Calculated properties

CaTl₂O₂ in #166 by r2SCAN+rVV10 -> density-of-states mass of the electrons 2.20 mₑ, electron mass in the lightest direction 0.59 mₑ, electron mass in the heaviest direction 2.52 mₑ, electrons' distance to the next band at their edge 0.64 eV, density-of-states mass of the holes 4.69 mₑ, hole mass in the lightest direction 0.60 mₑ
CdAgPS₄ in #82 by r2SCAN+rVV10 -> density-of-states mass of the electrons 0.313 mₑ, electron mass in the lightest direction 0.285 mₑ, electron mass in the heaviest direction 0.416 mₑ, least vertical distance from the electrons' band to the next, near its edge 1.17 eV, density-of-states mass of the holes 1.642 mₑ, hole mass in the lightest direction 0.752 mₑ
CaSnP2 in I-42d by r2SCAN meta-GGA -> density-of-states mass of the electrons 2.46 mₑ, electron mass in the lightest direction 0.77 mₑ, electron mass in the heaviest direction 0.94 mₑ, electrons' distance to the next band at their edge 0.31 eV, density-of-states mass of the holes 0.73 mₑ, hole mass in the lightest direction 0.29 mₑ
β-tin(II) selenide in #63 by r2SCAN meta-GGA -> density-of-states mass of the electrons 0.54 mₑ, electron mass in the lightest direction 0.07 mₑ, electron mass in the heaviest direction 1.98 mₑ, electrons' distance to the next band at their edge 3.25 eV, density-of-states mass of the holes 0.23 mₑ, hole mass in the lightest direction 0.07 mₑ [observed: SnSe (orthorhombic, Pnma): hole mass = 0.15 m_e (density-of-states)]